DFT results

With DFT-r2SCAN, we obtain for Ti5TaNb6 (Cmmm, no. 65) a mean Bader charge (Ti) of 0.78 e, a mean Bader charge (Ta) of -0.52 e and a mean Bader charge (Nb) of -0.56 e. With r2SCAN+rVV10, we obtain for BiSn4S7 (Cm, no. 8) a mean Bader charge (Bi) of 1.32 e, a mean Bader charge (Sn) of 1.30 e and a mean Bader charge (S) of -0.93 e.